Calculated properties

| Formula | Symmetry | Theory | Result |
|---|---|---|---|
| orthorhombic Cu2PtSe4 | Imma | r²SCAN | copper 3d density of states at the Fermi energy per eV per copper atom 0.44; platinum 5d density of states at the Fermi energy per eV per platinum atom 0.096; selenium 4p density of states at the Fermi energy per eV per selenium atom 0.58 |
| orthorhombic MoFe14Ga | Cmmm | r²SCAN | molybdenum 4d density of states at the Fermi energy per eV per molybdenum atom 0.83; iron 3d density of states at the Fermi energy per eV per iron atom 0.44; gallium 4s density of states at the Fermi energy per eV per gallium atom 0.021; gallium 4p density of states at the Fermi energy per eV per gallium atom 0.20 |
| cubic ScHfMn4 | F-43m | r²SCAN | scandium 3d density of states at the Fermi energy per eV per scandium atom 0.60; hafnium 5d density of states at the Fermi energy per eV per hafnium atom 0.67; manganese 3d density of states at the Fermi energy per eV per manganese atom 0.44 |
| β-LiSn | - | r²SCAN | tin 5s density of states at the Fermi energy per eV per tin atom 0.060; tin 5p density of states at the Fermi energy per eV per tin atom 0.38 |
| SnBi2As3 | I4/mmm | r²SCAN+rVV10 | tin 5s density of states at the Fermi energy per eV per tin atom 0.27; tin 5p density of states at the Fermi energy per eV per tin atom 0.20; bismuth 6s density of states at the Fermi energy per eV per bismuth atom 0.033; bismuth 6p density of states at the Fermi energy per eV per bismuth atom 0.23; arsenic 4s density of states at the Fermi energy per eV per arsenic atom 0.025; arsenic 4p density of states at the Fermi energy per eV per arsenic atom 0.39 |
| tetragonal Zr4Ni3As8 | P-4m2 | r²SCAN | zirconium 4d density of states at the Fermi energy per eV per zirconium atom 0.33; nickel 3d density of states at the Fermi energy per eV per nickel atom 0.34; arsenic 4s density of states at the Fermi energy per eV per arsenic atom 0.027; arsenic 4p density of states at the Fermi energy per eV per arsenic atom 0.18 |
| orthorhombic La2CoRh | Amm2 | r²SCAN | lanthanum 5d density of states at the Fermi energy per eV per lanthanum atom 0.54; lanthanum 4f density of states at the Fermi energy per eV per lanthanum atom 0.057; cobalt 3d density of states at the Fermi energy per eV per cobalt atom 0.47; rhodium 4d density of states at the Fermi energy per eV per rhodium atom 0.18 |
| VFeRuIr | Pmmm | r²SCAN | vanadium 3d density of states at the Fermi energy per eV per vanadium atom 0.80; iron 3d density of states at the Fermi energy per eV per iron atom 0.64; ruthenium 4d density of states at the Fermi energy per eV per ruthenium atom 0.58; iridium 5d density of states at the Fermi energy per eV per iridium atom 0.36 |
| monoclinic Ca2UPuN4 | P2/m | r²SCAN | calcium 3d density of states at the Fermi energy per eV per calcium atom 0.097; uranium 6d density of states at the Fermi energy per eV per uranium atom 0.062; uranium 5f density of states at the Fermi energy per eV per uranium atom 0.30; plutonium 6d density of states at the Fermi energy per eV per plutonium atom 0.12; plutonium 5f density of states at the Fermi energy per eV per plutonium atom 0.79; nitrogen 2p density of states at the Fermi energy per eV per nitrogen atom 0.008 |
| LaAcCuS4 | P21/m | r²SCAN | lanthanum 5d density of states at the Fermi energy per eV per lanthanum atom 0.011; lanthanum 4f density of states at the Fermi energy per eV per lanthanum atom 0.013; copper 3d density of states at the Fermi energy per eV per copper atom 0.11; actinium 6d density of states at the Fermi energy per eV per actinium atom 0.011; actinium 5f density of states at the Fermi energy per eV per actinium atom 0.011; sulfur 3p density of states at the Fermi energy per eV per sulfur atom 0.11 |
| tetragonal ScPtCuAu | I-4m2 | r²SCAN | scandium 3d density of states at the Fermi energy per eV per scandium atom 0.64; platinum 5d density of states at the Fermi energy per eV per platinum atom 0.12; copper 3d density of states at the Fermi energy per eV per copper atom 0.070; gold 5d density of states at the Fermi energy per eV per gold atom 0.044 |
| Sc2AgGa9 | P4/mmm | r²SCAN | scandium 3d density of states at the Fermi energy per eV per scandium atom 0.45; silver 4d density of states at the Fermi energy per eV per silver atom 0.098; gallium 4s density of states at the Fermi energy per eV per gallium atom 0.12; gallium 4p density of states at the Fermi energy per eV per gallium atom 0.22 |